{"compound": "CsRbSnSe₂S", "space_group": "C2/m", "method": "r2SCAN+rVV10", "quadrupole coupling size (S) [MHz]": 21.5, "highest NQR line (S) [MHz]": 11.1}